Computed values

Crystal, Space group, Functional, Mean atomic volume of the structure optimised with a machine-learned potential and not with DFT [Å³/atom], "MLIP formation energy (MLIP-relaxed structure, no DFT relaxation) [eV/atom]", "MLIP energy above competing phases (MLIP-relaxed structure, no DFT relaxation) [meV/atom]"
MnPd6Bi, "R-3m, No. 166", "a learned potential, on a structure that the potential relaxed and DFT didn't", 15.58, -0.323, 2
LaTiN2, "P4/nmm, No. 129", "a learned potential, on a structure that the potential relaxed and DFT didn't", 14.22, -1.514, 109